According to optB86b-vdW, TeIBr (P21/m) has an enthalpy of formation of -0.16 eV atom⁻¹. At the MACE-MPA-0 (machine-learned potential) level, MoRuNiAl (P4mm) shows a C44 of 103.1 GPa, a Poisson's ratio (Hill) of 0.300, a speed of sound (longitudinal, polycrystalline) of 6.009 km s⁻¹, a shear sound speed (polycrystalline) of 3.210 km s⁻¹ and a Debye temperature (elastic) of 448.2 K. When KCN (Fm-3m) is measured, the formation enthalpy is -26.9 kcal/mol (298 K). According to r²SCAN, KCN (Imm2) has an enthalpy of formation of -0.38 eV atom⁻¹. According to r²SCAN, Cs2CaVF6 (Fm-3m) has an enthalpy of formation of -3.41 eV atom⁻¹.